Calculations on La₅Sb₄Te in Immm with r2SCAN+rVV10 yield a conventional cell volume (Z = 2) of 692.2 Å³. Calculations on Li₃SrGaTe₄ in P4̄3m with PW91 yield a unit cell volume of 288.8 Å³, a number of atoms in the cell of 9 and a volume per atom of 32.09 Å³. Calculations on Ba2CdZnO2S2 in P3m1 with HSE06 yield a cell volume V of 182.2 Å³ and a number of atoms in the cell of 8. Calculations on Co₂AgCu in R3m with EAM (force field) yield a cell volume (hexagonal axes) of 157.1 Å³ and a number of formula units Z of 3. Calculations on Cu with PBE yield a volume of the unit cell (4 atoms) of 47.91 Å³. With r2SCAN, we obtain for Ca₂Pd₃Ge in R3̄m a unit cell volume (hexagonal axes, 18 atoms) of 336.2 Å³. Calculations on Hg₂₇TeS₂₆ in F4̄3m with HSEsol yield a conventional cell volume of 5471 Å³ and a number of formula units Z of 4. With SOGGA, we obtain for MgCdSe2 in I-42d a conventional cell volume of 430.7 Å³ and a number of atoms in the cell of 16. With SCAN+rVV10, we obtain for Cd5HgS4Se2 in P3m1 a volume of the conventional unit cell of 314.0 Å³, a number of atoms in the cell of 12 and a volume per atom of 26.17 Å³. With PET-MAD-S 1.6 (machine-learned potential), we obtain for Sc3RuGa2AlZn2 in Amm2 a cell volume V of 310.3 Å³ and a number of formula units Z of 2. With rev-vdW-DF2, we obtain for full-Heusler Mn₂VAl a unit-cell volume of 192.5 Å³, a number of atoms in the cell of 16 and a volume per atom of 12.03 Å³. With r2SCAN, we obtain for rock-salt MgS in Fm-3m a unit cell volume of 140.9 Å³ and a number of atoms in the cell of 8. With PET-OMat-S (machine-learned potential), we obtain for PdCo in P3̄m1 a unit-cell volume of 53.18 Å³ and a number of formula units Z of 2. With r2SCAN+D3(BJ)-ATM, we obtain for Mg2ScWS5O in P1 a volume of the conventional unit cell (10 atoms) of 182.3 Å³. Calculations on T2-Nb₅B₂Si with PBEsol yield a cell volume V of 445.1 Å³, a number of formula units Z of 4 and a volume per atom of 13.91 Å³. Calculations on Ba4Co2S4I5 in I4/m with r2SCAN+rVV10 yield a cell volume of 961.8 Å³ and a number of formula units Z of 2. With PBEsol, we obtain for Sn3SeTe2 in P-3m1 a conventional cell volume of 176.5 Å³, a number of formula units Z of 1 and a volume per atom of 29.41 Å³. Calculations on NaLiS₂ in P6₃/mmc with revTPSS yield a unit cell volume of 156.6 Å³ and a number of formula units Z of 2. Calculations on TaNbO₅ in Cmcm with PET-OMat-S (machine-learned potential) yield a conventional cell volume (Z = 4) of 545.0 Å³. With r2SCAN, we obtain for AcNbO₄ in I4₁/a a unit cell volume (24 atoms) of 367.4 Å³ and a volume per atom of 15.31 Å³. With PBEsol, we obtain for IrRhNiAl₃ in P4mm a cell volume V (6 atoms) of 76.65 Å³. With r2SCAN, we obtain for BaSr₃Zr₂Sn₂O₁₂ in I4mm a unit-cell volume of 560.1 Å³ and a number of formula units Z of 2. With r2SCAN+SOC, we obtain for In3As2Sb in Immm a unit cell volume (Z = 2) of 296.9 Å³. Calculations on InGa₃Sb₄ in I4̄2m with LDA yield a unit-cell volume of 471.3 Å³, a number of atoms in the cell of 16 and a volume per atom of 29.46 Å³. With rVV10, we obtain for CeNI in P4/nmm a cell volume of 150.6 Å³ and a number of atoms in the cell of 6. Calculations on skutterudite LaRu₄P₁₂ with r2SCAN yield a unit-cell volume (Z = 2) of 528.4 Å³ and a volume per atom of 15.54 Å³. With r2SCAN+rVV10, we obtain for HgPb4S5 in R-3m a unit cell volume (hexagonal axes, Z = 3) of 749.6 Å³ and a volume per atom of 24.99 Å³. With r2SCAN+U, we obtain for EuNiAmSbO₆ in F4̄3m a cell volume V (Z = 4) of 494.8 Å³. Calculations on Rb₂PbMgF₆ in Fm3̄m with r2SCAN yield a conventional cell volume (40 atoms) of 681.6 Å³. Calculations on Na₂CoMnO₄ in P3̄m1 with SevenNet-0 (machine-learned potential) yield a unit cell volume of 87.44 Å³ and a number of formula units Z of 1. With r2SCAN, we obtain for Cd₃Hg₂SSe₄ in R3m a volume of the unit cell (hexagonal axes) of 852.1 Å³ and a number of atoms in the cell of 30. Calculations on Sr₂TiPbO₆ in R3̄ with r2SCAN yield a volume of the conventional unit cell (hexagonal axes) of 398.3 Å³ and a number of formula units Z of 3.